Calculated properties

* Rb₂NaSc₃F₁₂ in R3̄m: r2SCAN average volume per atom 17.9 Å³/atom
* LiCo₂Ni₅ in Fmm2: r2SCAN average volume per atom 10.6 Å³/atom